DFT results

Within SevenNet-0 (machine-learned potential), monoclinic Mg6S2SeTe3 (Cm) is found to have a volume of the conventional unit cell (24 atoms) of 693.4 Å³.